Calculated properties

1. CsCl-type LiAg: r2SCAN total magnetic moment per atom 0.0 Bohr magnetons per atom